First-principles data

Q: What does r2SCAN+U+rVV10 give for InCrSbF6 in P1?
A: The cell volume V (Z = 1) is 143.5 Å³.

Q: What does GGA-PBE give for PbSnS2 in Pmc21?
A: The volume of the unit cell is 211.7 Å³ and the number of formula units Z is 2.

Task: estimate the r²SCAN result for TiTaAl2 in Cmmm.
Answer: unit cell volume (Z = 2) 130.2 Å³

Task: estimate the GGA-PBE result for Al5C3N in P63/mmc.
Answer: unit cell volume (Z = 2) 203.6 Å³